Computed values

Within DFT-r2SCAN, hexagonal K₂GeF₆ (P6₃mc) (remark: signs depend on the cell's orientation) is found to have an ions' part of the Pockels coefficient (r13) of -0.20 pm/V, an ions' part of the Pockels coefficient (r51) of -0.07 pm/V and an ions' part of the Pockels coefficient (r33) of -0.09 pm/V.
tetragonal AgMg₂AlS₄ (I4̄2m) was studied in DFT-r2SCAN (remark: signs depend on the cell's orientation), where its ions' part of the Pockels coefficient (r63) equals 0.35 pm/V and its ions' part of the Pockels coefficient (r41) equals 0.20 pm/V.
rhombohedral ordered Mg₀.₅Cd₀.₅Se (R3m) was studied in r²SCAN and r²SCAN+rVV10 (remark: signs depend on the cell's orientation), where its ions' part of the Pockels coefficient (r22) equals -0.35 pm/V, its ions' part of the Pockels coefficient (r33) equals -0.13 pm/V, its ions' part of the Pockels coefficient (r13) equals -0.40 pm/V and its ions' part of the Pockels coefficient (r51) equals -0.31 pm/V.
Within DFT-r2SCAN, Sr5CaAl2O8F2 (Fmm2) (remark: signs depend on the cell's orientation) is found to have an ions' part of the Pockels coefficient (r42) of 0.67 pm/V, an ions' part of the Pockels coefficient (r23) of 0.26 pm/V, an ions' part of the Pockels coefficient (r51) of 0.15 pm/V, an ions' part of the Pockels coefficient (r33) of -0.02 pm/V and an ions' part of the Pockels coefficient (r13) of 0.04 pm/V.
Within DFT-r2SCAN, tetragonal ordered Sn₀.₂₅Ge₀.₅Si₀.₂₅ (I4̄2d) (remark: signs depend on the cell's orientation) is found to have an ions' part of the Pockels coefficient (r63) of 0.14 pm/V and an ions' part of the Pockels coefficient (r41) of 0.40 pm/V.
Within DFT-r2SCAN, shimazakiite-4O (Ca₂B₂O₅) (remark: signs depend on the cell's orientation) is found to have an ions' part of the Pockels coefficient (r52) of -0.01 pm/V, an ions' part of the Pockels coefficient (r63) of 0.02 pm/V and an ions' part of the Pockels coefficient (r41) of 0.03 pm/V.
Within r²SCAN and r²SCAN+rVV10, Sr3SnS4 (Pmm2) (remark: signs depend on the cell's orientation) is found to have an ions' part of the Pockels coefficient (r51) of 55.0 pm/V, an ions' part of the Pockels coefficient (r13) of 2.31 pm/V, an ions' part of the Pockels coefficient (r33) of 11.0 pm/V, an ions' part of the Pockels coefficient (r42) of 0.51 pm/V and an ions' part of the Pockels coefficient (r23) of -0.08 pm/V.
tetragonal La₂NTeF (I4̄m2) was studied in DFT-r2SCAN (remark: signs depend on the cell's orientation), where its ions' part of the Pockels coefficient (r51) equals -10.9 pm/V and its ions' part of the Pockels coefficient (r13) equals -1.00 pm/V.
Within DFT-r2SCAN, rhombohedral MgPtO₃ (R3c) (remark: signs depend on the cell's orientation) is found to have an ions' part of the Pockels coefficient (r33) of -1.28 pm/V, an ions' part of the Pockels coefficient (r22) of 0.02 pm/V, an ions' part of the Pockels coefficient (r51) of -0.27 pm/V and an ions' part of the Pockels coefficient (r13) of -1.01 pm/V.
hexagonal Sr₇H₁₂Br₂ (P6̄) was studied in DFT-r2SCAN (remark: signs depend on the cell's orientation), where its ions' part of the Pockels coefficient (r11) equals -0.04 pm/V and its ions' part of the Pockels coefficient (r22) equals 0.06 pm/V.
Within r²SCAN and r²SCAN+rVV10, cubic ordered CdTe₀.₂₅Se₀.₇₅ (P4̄3m) (remark: signs depend on the cell's orientation) is found to have an ions' part of the Pockels coefficient (r41) of 0.63 pm/V.
Within DFT-r2SCAN, PtGeSe (Pca21) (remark: signs depend on the cell's orientation) is found to have an ions' part of the Pockels coefficient (r23) of -0.74 pm/V, an ions' part of the Pockels coefficient (r33) of 0.51 pm/V, an ions' part of the Pockels coefficient (r51) of 0.05 pm/V, an ions' part of the Pockels coefficient (r13) of -0.16 pm/V and an ions' part of the Pockels coefficient (r42) of -0.04 pm/V.
tetragonal AgInSiSe₄ (I4̄) was studied in r²SCAN and r²SCAN+rVV10 (remark: signs depend on the cell's orientation), where its ions' part of the Pockels coefficient (r41) equals -1.01 pm/V, its ions' part of the Pockels coefficient (r63) equals -0.83 pm/V, its ions' part of the Pockels coefficient (r13) equals 0.02 pm/V and its ions' part of the Pockels coefficient (r51) equals -0.09 pm/V.
tetragonal C₂₄H₂₀BCs (I4̄2m) was studied in r²SCAN and r²SCAN+rVV10 (remark: signs depend on the cell's orientation), where its ions' part of the Pockels coefficient (r41) equals -0.24 pm/V and its ions' part of the Pockels coefficient (r63) equals -0.22 pm/V.
hexagonal MoSeS (P6̄m2) was studied in r²SCAN and r²SCAN+rVV10 (remark: signs depend on the cell's orientation), where its ions' part of the Pockels coefficient (r22) equals 0.00 pm/V.
Within DFT-r2SCAN, tetragonal Y₃Si₆N₁₁ (P4bm) (remark: signs depend on the cell's orientation) is found to have an ions' part of the Pockels coefficient (r13) of -1.32 pm/V, an ions' part of the Pockels coefficient (r33) of -1.81 pm/V and an ions' part of the Pockels coefficient (r51) of -0.08 pm/V.
Within r²SCAN and r²SCAN+rVV10, triclinic BaAu₂GeSeS₃ (P1) (remark: signs depend on the cell's orientation) is found to have an ions' part of the Pockels coefficient (r31) of -4.48 pm/V, an ions' part of the Pockels coefficient (r21) of 4.03 pm/V, an ions' part of the Pockels coefficient (r53) of -0.82 pm/V, an ions' part of the Pockels coefficient (r62) of 0.53 pm/V, an ions' part of the Pockels coefficient (r12) of 0.31 pm/V and an ions' part of the Pockels coefficient (r33) of 0.32 pm/V.
tetragonal CuMg₂GaSe₄ (I4̄2m) was studied in DFT-r2SCAN (remark: signs depend on the cell's orientation), where its ions' part of the Pockels coefficient (r63) equals 0.92 pm/V and its ions' part of the Pockels coefficient (r41) equals -0.19 pm/V.
Within DFT-r2SCAN, trigonal Mg₂ZnAs₂ (P3m1) (remark: signs depend on the cell's orientation) is found to have an ions' part of the Pockels coefficient (r33) of -0.42 pm/V, an ions' part of the Pockels coefficient (r22) of -0.68 pm/V, an ions' part of the Pockels coefficient (r51) of -0.49 pm/V and an ions' part of the Pockels coefficient (r13) of 0.10 pm/V.